Ti₄Au₃Zn₂ (space group C2/m) / r²SCAN / nearest neighbours (Ti–Zn): 2.74 Å / nearest neighbours (Au–Zn): 2.78 Å
Zr₃NbC₄ (space group Cmmm) / r²SCAN / nearest neighbours (Nb–C): 2.28 Å / nearest neighbours (Zr–C): 2.32 Å
La₂Ru₃Si₅ (space group P4/mnc) / r²SCAN / nearest neighbours (Ru–Si): 2.43 Å / nearest neighbours (La–Si): 2.93 Å
CaPtAuAl2 (space group P4/nmm) / r²SCAN / nearest neighbours (Pt–Al): 2.44 Å / nearest neighbours (Au–Al): 2.58 Å / nearest neighbours (Ca–Al): 3.31 Å
NpCr₂Si₂C (space group P4/mmm) / r²SCAN / nearest neighbours (Cr–C): 1.97 Å / nearest neighbours (Si–Si): 2.39 Å / nearest neighbours (Np–C): 2.72 Å
CaMgIn4 (space group Immm) / r²SCAN / nearest neighbours (In–In): 2.91 Å / nearest neighbours (Mg–In): 3.15 Å / nearest neighbours (Ca–In): 3.36 Å
Ni₂RhIrAl₄ (space group R-3m) / r²SCAN / nearest neighbours (Ni–Al): 2.54 Å / nearest neighbours (Rh–Al): 2.54 Å / nearest neighbours (Ir–Al): 2.55 Å
C₁₂H₁₀N₂ (space group Pc) / r2SCAN+rVV10 / nearest neighbours (C–H): 1.08 Å / nearest neighbours (C–N): 1.33 Å / nearest neighbours (C–C): 1.35 Å
CaMnB₄ (space group Cmmm) / r²SCAN / nearest neighbours (B–B): 1.71 Å / nearest neighbours (Mn–B): 2.23 Å / nearest neighbours (Ca–B): 2.61 Å
Ac₂PtZn₃ (space group Pmm2) / r²SCAN / nearest neighbours (Zn–Zn): 2.58 Å / nearest neighbours (Pt–Zn): 2.64 Å / nearest neighbours (Ac–Pt): 3.26 Å / nearest neighbours (Ac–Zn): 3.28 Å
Cs₂Hg₃Ge₂S₈ (space group P-1) / r2SCAN+rVV10 / nearest neighbours (Ge–S): 2.22 Å / nearest neighbours (Hg–S): 2.35 Å / nearest neighbours (Cs–S): 3.54 Å
MnInCr₄Se₈ (space group F-43m) / r²SCAN / nearest neighbours (Mn–Se): 2.53 Å / nearest neighbours (Cr–Se): 2.57 Å / nearest neighbours (In–Se): 2.61 Å